Computed values

KLaNb2O7 (#38) | r2SCAN+rVV10 | max. AOFM for longitudinal acoustic waves: 9.20 10⁻¹⁵ s³/kg | highest value of the Brillouin figure n⁷p²/(ρv): 190.8 10⁻⁹ m² s/kg | pressure dependence of the mean index of refraction d⟨n⟩/dP: 6.98 10⁻³ per GPa
CsRu2O8 (#166) | r²SCAN | reflectance at 450 nm: 21 % | reflectance at 550 nm: 17 % | reflectance at 633 nm: 15 % | reflectance at 650 nm: 15 %
phenanthrene (C14H10), at 1 GPa | rVV10 | minimum optical phonon frequency ω_min at the Γ point (imaginary modes negative): 42.22 1/cm
Cs2AgF6 (301) (#139) | r²SCAN | γ_surf: 0.16 J m-2
C11H13FO4 (#5) | r2SCAN+rVV10 | formation energy from the elements: -0.38 eV per atom
Si5Sn (I-4m2) | GGA-PBEsol | bulk modulus K: 82 GPa
NbFe2B (#63) | r²SCAN (remark: metallic, and in good metals electrons carry most of the heat) | bulk-to-shear modulus ratio: 1.51 | longitudinal sound velocity: 7.08 km s⁻¹ | S-wave velocity VS: 4.20 km s⁻¹ | average sound speed v_avg: 4.66 km s⁻¹ | θ_Debye: 619 K | theoretical minimum κL: 1.7 W/(m·K)
InGaO3 (01-12) (#148), top layer O, then O and In, from the bulk band edges | r²SCAN | valence band maximum below the vacuum level: 6.78 eV
NaIn (#227), mobile electrons | r2SCAN + spin-orbit coupling (remark: The undoped crystal's own electrons and holes change the coefficient by 10 μV/K or more up to 10²¹ per cm³ at 300 K, up to 10²¹ at 600 K and up to 10²¹ at 900 K, and the second set's often at heavier doping and lower temperature too. Those values hang on the overlap, and on giving electrons and holes the same relaxation time. r2SCAN can close a real gap. HSE06 gives these bands no gap) | 900 K Seebeck coefficient when doped to 1e+18 carriers per cubic centimeter: -33 uV/K | 900 K Seebeck coefficient when doped to 1e+19 carriers per cubic centimeter: -33 uV/K | 900 K Seebeck coefficient when doped to 1e+20 carriers per cubic centimeter: -36 uV/K | 900 K Seebeck coefficient when doped to 1e+21 carriers per cubic centimeter: -52 uV/K
Ag2CuPO4 (#1), p-type transport | HSE06 + spin-orbit coupling | 600 K Seebeck coefficient when doped to 1e+18 carriers per cubic centimeter: 751 uV/K | 600 K Seebeck coefficient when doped to 1e+19 carriers per cubic centimeter: 553 uV/K | 600 K Seebeck coefficient when doped to 1e+20 carriers per cubic centimeter: 356 uV/K | 600 K Seebeck coefficient when doped to 1e+21 carriers per cubic centimeter: 167 uV/K
BaAlGe (#187) | GGA-PBEsol | V/N: 27.5 Å³ per atom
Sr2AuIn3 (#69) | r²SCAN | N_4d(EF) of Sr in states/(eV·Sr atom): 0.37 | N_5d(EF) of Au in states/(eV·Au atom): 0.080 | N_5s(EF) of In in states/(eV·In atom): 0.017 | N_5p(EF) of In in states/(eV·In atom): 0.46
ZrNi (#51) | r²SCAN | Fermi-level density of states: 0.53 per eV per atom
Ba2MnPt3Sn4 (P-4m2) | r²SCAN | maximum ρλ over the transport axes: 50.6 ×10⁻¹⁶ Ω m² | current spin polarisation P: 12 %
Sc2Ag3 (#139), at 7.5 GPa | mBEEF | V/N: 18.0 Å³ per atom
Sc2CuGe2 (C2/m) | r²SCAN | Bader volume averaged over Sc sites: 11.9 Å^3 | Bader volume averaged over Cu sites: 15.7 Å^3 | Bader volume averaged over Ge sites: 23.7 Å^3